Compound, Theory, Bulk modulus [GPa]
spinel-type potassium tetracyanocadmate, BEEF-vdW, 16